First-principles data

Q: What does r2SCAN meta-GGA give for CaSc₃In₄ (R-3m, no. 166)?
A: The mean Bader atomic volume of calcium is 13.9 Å³, the mean Bader atomic volume of scandium is 14.0 Å³ and the mean Bader atomic volume of indium is 33.3 Å³.

Q: What does r²SCAN+rVV10 give for CsCu₃TiSe₄ (P2₁/m, no. 11)?
A: The mean Bader atomic volume of cesium is 37.5 Å³, the mean Bader atomic volume of copper is 13.8 Å³, the mean Bader atomic volume of titanium is 10.5 Å³ and the mean Bader atomic volume of selenium is 31.6 Å³.

Task: estimate the r2SCAN meta-GGA result for SrCo6As4 (P-6m2).
Answer: mean Bader atomic volume of strontium 15.2 Å³, mean Bader atomic volume of cobalt 11.6 Å³ and mean Bader atomic volume of arsenic 17.0 Å³

Q: What does r²SCAN+U give for MnIn2PaO6 (R3)?
A: The mean Bader atomic volume of manganese is 10.8 Å³, the mean Bader atomic volume of indium is 12.4 Å³, the mean Bader atomic volume of protactinium is 17.4 Å³ and the mean Bader atomic volume of oxygen is 13.7 Å³.

Q: What does r2SCAN meta-GGA give for Pd₄Pt₃Zn (C2/m, no. 12)?
A: The mean Bader atomic volume of palladium is 14.5 Å³, the mean Bader atomic volume of platinum is 16.7 Å³ and the mean Bader atomic volume of zinc is 10.7 Å³.

Task: estimate the r2SCAN meta-GGA result for LaNi2Sb2 (P4/nmm).
Answer: mean Bader atomic volume of lanthanum 22.1 Å³, mean Bader atomic volume of nickel 15.3 Å³ and mean Bader atomic volume of antimony 24.3 Å³

Task: estimate the r²SCAN+rVV10 result for Sr₅In₂Bi₆ (Pbam, no. 55).
Answer: mean Bader atomic volume of strontium 21.4 Å³, mean Bader atomic volume of indium 29.2 Å³ and mean Bader atomic volume of bismuth 49.1 Å³

Q: What does r²SCAN+rVV10 give for C₈H₅F (P2₁, no. 4)?
A: The mean Bader atomic volume of carbon is 12.1 Å³, the mean Bader atomic volume of hydrogen is 6.2 Å³ and the mean Bader atomic volume of fluorine is 15.0 Å³.

Q: What does r2SCAN meta-GGA give for HfPt₆Sb (P4/mmm, no. 123)?
A: The mean Bader atomic volume of hafnium is 11.2 Å³, the mean Bader atomic volume of platinum is 17.4 Å³ and the mean Bader atomic volume of antimony is 15.8 Å³.

Task: estimate the r2SCAN meta-GGA result for Zr₅Si₃ (I4/mcm, no. 140).
Answer: mean Bader atomic volume of zirconium 16.2 Å³ and mean Bader atomic volume of silicon 23.6 Å³

Q: What does r²SCAN+rVV10 give for C₉H₈O (P2₁/c, no. 14)?
A: The mean Bader atomic volume of carbon is 10.7 Å³, the mean Bader atomic volume of hydrogen is 6.3 Å³ and the mean Bader atomic volume of oxygen is 19.6 Å³.

Task: estimate the r2SCAN meta-GGA result for Ba₂PdGa₃Ge₄ (P-4m2, no. 115).
Answer: mean Bader atomic volume of barium 25.6 Å³, mean Bader atomic volume of palladium 22.1 Å³, mean Bader atomic volume of gallium 19.1 Å³ and mean Bader atomic volume of germanium 23.0 Å³

Q: What does r2SCAN meta-GGA give for Sr₂RhPt₃Sn₄ (P-4m2, no. 115)?
A: The mean Bader atomic volume of strontium is 19.0 Å³, the mean Bader atomic volume of rhodium is 22.7 Å³, the mean Bader atomic volume of platinum is 27.5 Å³ and the mean Bader atomic volume of tin is 21.3 Å³.

Task: estimate the r2SCAN meta-GGA result for strontium carbonate (C2/m, no. 12).
Answer: mean Bader atomic volume of strontium 17.2 Å³, mean Bader atomic volume of carbon 3.3 Å³ and mean Bader atomic volume of oxygen 15.5 Å³

Task: estimate the r2SCAN meta-GGA result for Hf₂Zr₇ (P-62m, no. 189).
Answer: mean Bader atomic volume of hafnium 28.1 Å³ and mean Bader atomic volume of zirconium 21.7 Å³

Task: estimate the r2SCAN meta-GGA result for BaCoAgP (P4/nmm).
Answer: mean Bader atomic volume of barium 27.5 Å³, mean Bader atomic volume of cobalt 11.9 Å³, mean Bader atomic volume of silver 26.5 Å³ and mean Bader atomic volume of phosphorus 21.4 Å³

Task: estimate the r2SCAN meta-GGA result for Ca3Ir2As3 (Cmcm).
Answer: mean Bader atomic volume of calcium 13.7 Å³, mean Bader atomic volume of iridium 25.6 Å³ and mean Bader atomic volume of arsenic 24.6 Å³

Q: What does r2SCAN meta-GGA give for SrMg (Cmcm, no. 63)?
A: The mean Bader atomic volume of strontium is 27.9 Å³ and the mean Bader atomic volume of magnesium is 50.9 Å³.

Q: What does r2SCAN meta-GGA give for Y7Rh20B14 (Fmmm)?
A: The mean Bader atomic volume of yttrium is 14.2 Å³, the mean Bader atomic volume of rhodium is 16.3 Å³ and the mean Bader atomic volume of boron is 8.2 Å³.

Q: What does r²SCAN+U+rVV10 give for Mg₃CoCl₈ (R-3m, no. 166)?
A: The mean Bader atomic volume of magnesium is 5.4 Å³, the mean Bader atomic volume of cobalt is 10.6 Å³ and the mean Bader atomic volume of chlorine is 29.3 Å³.

Q: What does r2SCAN meta-GGA give for MnAu2Zn6 (C2/m)?
A: The mean Bader atomic volume of manganese is 11.8 Å³, the mean Bader atomic volume of gold is 20.9 Å³ and the mean Bader atomic volume of zinc is 13.5 Å³.

Task: estimate the r2SCAN meta-GGA result for La₂Ni₃Si (P6₃/mmc, no. 194).
Answer: mean Bader atomic volume of lanthanum 19.9 Å³, mean Bader atomic volume of nickel 15.3 Å³ and mean Bader atomic volume of silicon 16.8 Å³

Task: estimate the r2SCAN meta-GGA result for strontium tin oxide (P2₁/m, no. 11).
Answer: mean Bader atomic volume of strontium 17.4 Å³, mean Bader atomic volume of tin 13.6 Å³ and mean Bader atomic volume of oxygen 17.5 Å³

Q: What does r2SCAN meta-GGA give for Zr₄Al₂CN (P-3m1, no. 164)?
A: The mean Bader atomic volume of zirconium is 14.6 Å³, the mean Bader atomic volume of aluminum is 25.0 Å³, the mean Bader atomic volume of carbon is 14.2 Å³ and the mean Bader atomic volume of nitrogen is 12.5 Å³.

Q: What does r²SCAN+rVV10 give for C₇H₁₄ClNO₂ (P2₁/m, no. 11)?
A: The mean Bader atomic volume of carbon is 7.4 Å³, the mean Bader atomic volume of hydrogen is 5.1 Å³, the mean Bader atomic volume of oxygen is 17.9 Å³, the mean Bader atomic volume of nitrogen is 11.8 Å³ and the mean Bader atomic volume of chlorine is 34.0 Å³.

Task: estimate the r²SCAN+rVV10 result for AgAuO2 (C2/m).
Answer: mean Bader atomic volume of silver 17.9 Å³, mean Bader atomic volume of gold 17.2 Å³ and mean Bader atomic volume of oxygen 11.0 Å³

Task: estimate the r²SCAN+U result for GdAg₂FeO₄ (P-3m1, no. 164).
Answer: mean Bader atomic volume of silver 21.6 Å³, mean Bader atomic volume of gadolinium 13.7 Å³, mean Bader atomic volume of iron 9.0 Å³ and mean Bader atomic volume of oxygen 13.3 Å³

Q: What does r2SCAN meta-GGA give for AgCuV₂O₆ (C2/c, no. 15)?
A: The mean Bader atomic volume of silver is 17.5 Å³, the mean Bader atomic volume of copper is 12.9 Å³, the mean Bader atomic volume of vanadium is 7.8 Å³ and the mean Bader atomic volume of oxygen is 15.1 Å³.

Task: estimate the r²SCAN+U result for Li₂NiSn₃O₈ (R-3m, no. 166).
Answer: mean Bader atomic volume of lithium 3.5 Å³, mean Bader atomic volume of nickel 8.9 Å³, mean Bader atomic volume of tin 10.0 Å³ and mean Bader atomic volume of oxygen 15.0 Å³

Q: What does r²SCAN+U give for CaAg₂CoF₆ (P2₁/c, no. 14)?
A: The mean Bader atomic volume of silver is 19.0 Å³, the mean Bader atomic volume of calcium is 11.3 Å³, the mean Bader atomic volume of cobalt is 9.0 Å³ and the mean Bader atomic volume of fluorine is 13.3 Å³.

Q: What does r2SCAN meta-GGA give for Sc6AuZn3 (P21/m)?
A: The mean Bader atomic volume of scandium is 13.2 Å³, the mean Bader atomic volume of gold is 35.8 Å³ and the mean Bader atomic volume of zinc is 28.6 Å³.

Q: What does r²SCAN+rVV10 give for In2SeS (P3m1)?
A: The mean Bader atomic volume of indium is 28.8 Å³, the mean Bader atomic volume of selenium is 37.9 Å³ and the mean Bader atomic volume of sulfur is 30.5 Å³.